Calculated properties

Task: estimate the r²SCAN result for Li on Zn's site next to Si on Ga's site in InGaZnO4 (space group P2/m) (an ordered alloy).
Answer: association energy (positive if bound) for Li(Zn) (q = -1) + Si(Ga) (q = +1) ⇌ (Li(Zn)-Si(Ga)) (q = 0) 0.45 eV